Ta<sub>2</sub>K<sub>2</sub>SeS<sub>3</sub> in P3m1, trigonal was studied in r2SCAN (remark: doubtful), where its static k value equals 11.4.
Within PBEsol, Ni<sub>2</sub>La<sub>3</sub> in I4/mmm, tetragonal is found to have a bulk elastic modulus of 43 GPa.
Within r2SCAN+U, CuTa2O6 in Imm2 is found to have a magnitude of the Cu spin magnetic moment with spin-orbit coupling of 0.70 μB.
SrRaSiS<sub>4</sub> in P2<sub>1</sub>/m, monoclinic was studied in r2SCAN + SOC, where its r²SCAN bandgap including SOC equals 3.67 eV.
Within r2SCAN, AlPtPdNb in P4mm, tetragonal is found to have an average Bader charge of Nb of 1.01 e, an average Bader charge of Pd of -1.40 e, an average Bader charge of Pt of -1.68 e and an average Bader charge of Al of 2.08 e.
Within r2SCAN+rVV10, Fe<sub>2</sub>RaSe<sub>4</sub> in I4/m, tetragonal is found to have a formation energy relative to the convex hull of 0.0 meV/atom, a cohesive energy of 4.20 eV per atom, a mass per unit volume of 5.99 g/cm^3 and a SOC-corrected formation energy of -1.009 eV per atom.
The (111) face of CoCs<sub>2</sub>F<sub>5</sub> in Cmmm, orthorhombic was studied in r2SCAN, where its surface energy σ equals 0.26 J/m^2.
FeNiO<sub>3</sub> in R3, rhombohedral was studied in r2SCAN+U and HSE06 (remark: signs depend on the cell's orientation), where its piezoelectric stress constant (e<sub>11</sub>) equals -0.40 C m⁻², its piezoelectric stress constant (e<sub>14</sub>) equals -0.10 C m⁻², its piezoelectric stress constant (e<sub>15</sub>) equals -0.02 C m⁻², its piezoelectric stress constant (e<sub>22</sub>) equals 0.04 C m⁻², its piezoelectric stress constant (e<sub>31</sub>) equals 0.13 C m⁻² and its piezoelectric stress constant (e<sub>33</sub>) equals -0.39 C m⁻².